orthorhombic Fe<sub>4</sub>CoNi<sub>3</sub>B<sub>4</sub> (Amm2); DFT (PBEsol) (remark: another spin order may be lower); net magnetic moment 8.05 μB/formula unit
tetragonal Ta<sub>3</sub>Zn (P4/nmm); r2SCAN meta-GGA; total spin moment per formula unit 0.00 μB
CsErSiS4 (P212121); HSEsol (remark: 4f moments left out); net magnetic moment 0.00 μB/formula unit
rhombohedral CuAu<sub>7</sub> (R3); r2SCAN meta-GGA; total magnetic moment per formula unit 0.00 μB
Ni2In-type MnPtGa; SCAN (remark: in its own antiferromagnetic order); magnetic moment 0.00 μB/formula unit
YThHfN₃ (No. 156); r2SCAN meta-GGA; magnetic moment 0.00 μB per formula unit
Be2CrF6 (P21/c); r²SCAN+U+rVV10 (remark: the magnetic order is undecided); magnetic moment 4.00 μB/formula unit
trigonal Mn<sub>2</sub>Rh<sub>3</sub>P (P-3m1); vdW-DF-C09 (remark: another spin order may be lower); net magnetic moment 9.30 μB/formula unit